Calculated properties

As2Ga2O7Ra in R32, no. 155 by r2SCAN => electric field gradient Vzz at Ra -0.72 ×10²¹ V/m², EFG asymmetry (Ra) 0.00, electric field gradient Vzz at Ga -4.22 ×10²¹ V/m², EFG asymmetry (Ga) 0.00, Ga quadrupolar coupling constant CQ (absolute value) 17.5 MHz, highest nuclear quadrupole resonance frequency of gallium 8.73 MHz
Hf3Bi2Te2 in C2/m by r2SCAN+rVV10 => N(EF) including spin-orbit coupling 0.70 per eV per atom
Ca2NiIO6 in P21/c by r2SCAN+U => net magnetic moment μ 0.11 μB per atom
Ca2Ni3O8 in C2/m, (110) surface, no spin by r2SCAN+U => specific surface energy 1.43 J/m2
GaLuTi in P4/nmm, no. 129 by r2SCAN => phonon-limited in-plane resistivity ρab at 300 K 63.26 μΩ cm, c-axis electron-phonon resistivity at 300 K 123.5 μΩ cm, electron-phonon coupling strength λ 0.488, electron mean free path (EMFP) at 300 K 2.703 nm
BeCu2S4Sn in I-42m, no. 121 by PBEsol (remark: without LO-TO splitting) => maximum zone-center phonon frequency (no LO-TO splitting) 562 cm⁻¹
RhTaTi in Cmcm, no. 63 by r2SCAN => elastic tensor component C11 273 GPa, elastic tensor component C12 162 GPa, elastic tensor component C13 177 GPa, elastic tensor component C22 296 GPa, elastic tensor component C23 133 GPa, elastic tensor component C33 319 GPa
PdGe12Si16P3 in P1 by r2SCAN => Si 3p orbital occupancy per atom 2.7, Si 3p-band center vs. EF (occupied states) -4.55 eV, P 3p orbital occupancy per atom 3.5, P 3p-band center vs. EF (occupied states) -5.16 eV
Ag2BaSe2SiTe2 in Fmm2, no. 42, under uniaxial strain of +1% in the [001] direction by SOGGA => strain energy 0.178 meV per atom, stress along the uniaxial loading direction (positive for tension) 0.240 GPa
O5PSb in C2/c, no. 15 by r2SCAN => E above hull 0.0 meV per atom, atomisation energy per atom 4.82 eV atom⁻¹, crystal density 4.43 g/cm³, DFT+SOC formation energy -1.933 eV atom⁻¹
Br6CsLiRe in P-31c, no. 163 by r2SCAN+rVV10 => net magnetic moment μ 0.00 μB per atom
Au2LuRh in P4/mmm, no. 123 by BEEF-vdW => min. optical phonon freq. at Γ (imag. as negative) 86.50 cm⁻¹
Al3Ga3P2Sb4 in P3m1, no. 156, under uniaxial strain of -0.75% in the [11-20] direction by PBEsol => min. optical phonon freq. at Γ (imag. as negative) 29.88 cm⁻¹
F6LiNaTe in P42nm, no. 102 by r2SCAN shifted to the HSE06 gap => real part of the refractive index at 589 nm with the electric field perpendicular to c 1.64, index of refraction for c-polarized light (589 nm) 1.66
BaCdRh in Pnma, no. 62 by r2SCAN => electrical resistivity of a square nanowire 8 nm wide at 300 K (r2SCAN) 62.9 μΩ cm
CrN2Sc in R-3m, no. 166, (10-11) slab, a half-occupied layer of Sc termination above N, from the bulk band edges by r2SCAN => surface IP 2.13 eV
Ag2ZnIn in I4/mmm by r2SCAN => lattice parameter along the a axis 4.155 Å, unit-cell edge length c 8.248 Å, crystal density 9.235 g/cm³, average nearest-neighbor distance 2.927 Å, minimum nearest-neighbour distance 2.927 Å
TiAl(101)/baddeleyite-structured HfO2(−111) by r2SCAN+rVV10 (remark: this method failed a lab check: a work of adhesion's change between two substrates) => interfacial work of separation 1.54 J/m2, work of adhesion Wad (at most 2γ_metal) 1.54 J/m2, Young's contact angle 104 °
Ca(O2)Cl2 in C2/m by r2SCAN+rVV10 shifted to the HSE06 gap => photon energy hν at the 1 per micron onset of direct absorption 5.09 eV, calculated optical absorption onset relative to Eg 0.04 eV, photon energy hν at the 10 per micron onset of direct absorption 8.60 eV, α at 589 nm (direct transitions only) 0.00 per μm, η_max of an ideal 0.5 μm thick solar cell (direct transitions only) 0.0 %
gallium(III) nitride (GaN), H_i-Sn_Ga by HSE06 => net magnetic moment of the defect with charge +2 0 Bohr magnetons, net magnetic moment of the defect with charge 0 0 Bohr magnetons
Sc3Ga3Al in C2/m by r2SCAN => net magnetic moment μ 0.00 μB per atom
MgMoO4(010)/HgCdO2(11-1) stack by r2SCAN+rVV10 with HSE06 band edges => VBO (MgMoO4 relative to HgCdO2) -1.41 eV, CBO (MgMoO4 relative to HgCdO2) 1.85 eV
CoF5Mg in P21/c, no. 14 by r2SCAN+U => electron effective mass along b 34 m_0
Ag2BaGeSe4 in I222, no. 23, H_i, Δμ at the growth limit of lowest defect ΔHf by r2SCAN+rVV10 with HSE06 band edges => formation energy at the VBM for charge state +1 1.82 eV, formation energy at the VBM for charge state 0 1.83 eV, formation energy at the VBM for charge state -1 1.86 eV
V4SiTe4S4 in F-43m by r2SCAN and PBEsol+U => elastic tensor component C11 70.2 GPa, elastic tensor component C12 26.8 GPa, elastic tensor component C44 37.5 GPa
BaGa2Ge2O8 in C2/c by r2SCAN => elastic tensor component C46 -2.2 GPa
Br2FeI2Li in C2, no. 5 by r2SCAN+rVV10 (remark: doubtful: it includes the strain energy of another functional's geometry) => ΔHf -1.06 eV atom⁻¹
DyLi3Sb2 in P-3m1, no. 164, V_Sb, Δμ at the growth limit of lowest defect ΔHf by r2SCAN with HSE06 band edges (remark: further charges may be stable) => formation energy at the VBM for charge state +2 1.29 eV, formation energy at the VBM for charge state +1 0.70 eV, formation energy at the VBM for charge state 0 0.81 eV
BaGeSe4Zn in Ama2, no. 40, (110) slab by r2SCAN => specific surface energy 0.26 J/m2
PZO (PbZrO3) in Pnma, no. 62, holes by r2SCAN + spin-orbit coupling => maximum PF/τ at 300 K 14 ×10¹⁰ W/(m K² s), maximum PF/τ at 600 K 32 ×10¹⁰ W/(m K² s), maximum PF/τ at 900 K 43 ×10¹⁰ W/(m K² s)
monolayer Bi2Se3/graphite by r2SCAN+rVV10 => unrelaxed separation energy per unit area 0.280 J/m2, WF of the contact 4.32 eV, E_vac(with sheet) − E_vac(without sheet) 0.485 eV
Pt2Se2Y7 in Imm2, no. 44 by r2SCAN => optical absorption per unit volume of a small spherical particle in water between 400 and 700 nm 23 μm²/μm³, optical absorption per unit volume of a small spherical particle in water between 700 and 1350 nm 6.9 μm²/μm³